First-principles data

Compound	Symmetry	Case	Functional	Remark	Result
MgBaOS	P6_3mc, hexagonal	-	r2SCAN	-	lowest optical phonon frequency at Γ (imaginary shown as negative) 52.25 cm^-1; mean clamped-ion dielectric constant 3.776; directionally averaged long-wavelength refractive index 1.943; birefringence Δn (ne − no) -0.083
Sc4MgRh3	P4/mmm	-	r2SCAN	-	ε1 at 633 nm -1.2; optical dielectric constant (imaginary part, 633 nm) 9.1
OsTb3O7	Cmcm, orthorhombic	-	r2SCAN shifted to the HSE06 gap	4f levels left out	calculated absorption edge offset above Eg 0.14 eV; direct absorption onset at α = 10 μm⁻¹ 2.95 eV; linear absorption coefficient (direct transitions, 589 nm) 0.00 per μm; theoretical maximum power conversion efficiency of a 0.5 μm thick solar cell from direct absorption 8.5 %
C16H20CuMo6N6O22	P-1, triclinic	-	r2SCAN+rVV10	-	distance to the convex hull 165 meV atom⁻¹; E_coh per atom 5.11 eV per atom; density ρ 2.94 g/cc
Ir3O(0001) slab	P-3, trigonal	slab: large	r2SCAN	-	r²SCAN adsorption energy of H -0.32 eV; CH3 adsorption energy (r2SCAN) 0.65 eV; r2SCAN adsorption energy of H relative to that of CH3 -0.97 eV
37.6La2O3–33.3Al2O3–29.1SiO2 glass (mol%)	-	-	a learned potential	-	density ρ 4.534 g/cc; atomic number density ρ0 69.332 atoms/nm³; mean coordination number (CN) of cations 5.439
ScPbTlCl6	P-31c, trigonal	-	HSE06	-	calculated bandgap 4.5 eV
WGa2N4	P3m1, trigonal	-	r2SCAN	-	E_form -0.4 eV per atom
Ni3Au3Pd2	C222	-	LDA	-	magnetization M 0.2 μB/atom
Rb3AsCl6	P2_1/c, monoclinic	-	r2SCAN with spin–orbit coupling	-	r²SCAN energy gap with spin-orbit interaction 3.74 eV
TiScP	P4/nmm, tetragonal	-	r2SCAN	-	resistivity–mean free path product along the worst axis 29.1 ×10⁻¹⁶ Ω m²; spin polarization P of the electric current 22 %
Cs2MgI4	I4/mmm	-	HSE06	-	hole effective mass (harmonic mean over directions) 0.903 m_e
Ti2NbSi2	P4/mbm	-	r2SCAN	-	ωp (E ∥ a) 3.3 eV; ωp (E ∥ c) 3.9 eV
BaSrTi2N4	P4mm	-	r2SCAN with spin–orbit coupling	The undoped crystal's own electrons and holes change the coefficient by 10 μV/K or more up to 10¹⁸ per cm³ at 900 K, and the second set's often at heavier doping and lower temperature too. Those values hang on the gap, and on giving electrons and holes the same relaxation time. r2SCAN usually makes a gap too narrow. HSE06 gives these bands a gap of 1.83 eV	Seebeck coefficient at zero doping and 600 K with 1/τ(E) ∝ DOS(E) -925 uV/K; Seebeck coefficient at zero doping and 900 K with 1/τ(E) ∝ DOS(E) -623 uV/K
Sn2CuSr	Cmcm, orthorhombic	-	PBEsol with spin–orbit coupling	-	ωp (E ∥ a) 5.1 eV; plasma energy ħω_p in the b direction 2.4 eV; ωp (E ∥ c) 5.1 eV
WTbC2(001) slab	Pnma, orthorhombic	C-terminated, with W beneath	r2SCAN	-	surface formation energy 1.8 J/m²